{"formula": "Sr4TiCoO8 (strontium titanium cobalt oxide)", "sg": "Cmmm", "xc": "vdW-DF-C09", "density of states within about 0.4 eV of the Fermi level [states/eV per atom]": 0.327, "spin polarisation near the Fermi level [%]": -66.53, "largest spin moment on one atom [μB]": 0.707}
{"formula": "Rb2CoO3 (rubidium cobalt oxide)", "sg": "Cmce", "xc": "r2SCAN+U", "nearest neighbours (Co–O) [Å]": 1.75, "nearest neighbours (Rb–O) [Å]": 2.86}
{"formula": "β-tin tungstate", "xc": "DFT-HSE06", "calculated band gap [eV]": 4.72, "experimental value": "optical gap 2.91 eV (β, powder, microcubes)"}
{"formula": "SiAlOxNy glass (Si:Al = 71:29, O:N = 29:71)", "xc": "r2SCAN+rVV10", "remark": "a learned potential made the glass", "mean Born charge (Al) [e]": 2.81, "mean Born charge (N) [e]": -2.35, "mean Born charge (O) [e]": -2.01, "mean Born charge (Si) [e]": 3.22}